Ba$_{0.5}$Pb$_{0.5}$Hf$_{0.75}$Sn$_{0.25}$O$_{3}$/strontium hafnate heterostructure, strained to BaSnO$_{3}$ (001) / a dielectric-dependent hybrid with spin–orbit coupling (remark: this method failed a lab check: barrier for electrons) / conduction band step from Ba$_{0.5}$Pb$_{0.5}$Hf$_{0.75}$Sn$_{0.25}$O$_{3}$ to SrHfO$_{3}$: 1.300 eV